We ran PBEsol on anti-CdI2-type dititanium monoxide and found that its logarithmic average phonon frequency ω_log is 32.3 meV and its λ⟨ω²⟩ is 369 meV².